First-principles data

GaInBAs3 (Cm) was studied in PET-MAD-S 1.6 (machine-learned potential), where its unit cell volume equals 250.6 Å³ and its number of atoms in the cell equals 12.
Within LDA, BiTeSe4 (P2/m) is found to have a unit cell volume (6 atoms) of 157.3 Å³.
Within PBEsol+SOC, KLaSn2O6 (P4/mmm) is found to have a unit cell volume (Z = 1) of 133.6 Å³.
Within rev-vdW-DF2, Cd2TeSe (R3m) is found to have a unit cell volume (hexagonal axes) of 384.5 Å³ and a number of formula units Z of 3.
Y2HgO2 (I4/mmm) was studied in r2SCAN, where its unit cell volume equals 185.0 Å³ and its number of atoms in the cell equals 10.
AuCu4In3 (P3m1) was studied in PBEsol, where its unit cell volume equals 134.3 Å³ and its number of formula units Z equals 1.
Li2GeSe3 (Imm2) was studied in PBEsol, where its unit cell volume (12 atoms) equals 278.1 Å³.
Within HSE06+D3, β-TeO2 (Pbca) is found to have a unit cell volume of 359.8 Å³, a number of atoms in the cell of 24 and a volume per atom of 14.99 Å³.